Mg6PtIn (space group R-3m) by r²SCAN -> volume-normalized absorption cross section of a small nanosphere in water (400–700 nm) 11 μm²/μm³, volume-normalized absorption cross section of a small nanosphere in water (700–1350 nm) 3.3 μm²/μm³